compound	space group	method	result
InPdCoZr	No. 216	r2SCAN meta-GGA	mean Bader charge on zirconium atoms 1.56 e; mean Bader charge on cobalt atoms -0.48 e; mean Bader charge on palladium atoms -1.18 e; mean Bader charge on indium atoms 0.11 e
Au2Ag	No. 63	r2SCAN meta-GGA	reflectance at 450 nm 40 %; reflectance at 550 nm 84 %; reflectance at 633 nm 93 %; reflectance at 650 nm 93 %
Rb3GePSe7	No. 2	r²SCAN+rVV10	linear pressure coefficient of E_g -39.5 meV/GPa; computed band-gap deformation potential dE_g/d ln V 0.63 eV; computed volume deformation potential of the minimum direct band gap 0.63 eV; bulk modulus 16.0 GPa
Ag2Au9Sn	P4/mmm	r2SCAN meta-GGA	mean Ag Bader volume 15.3 Å³; mean Au Bader volume 18.6 Å³; mean Sn Bader volume 17.1 Å³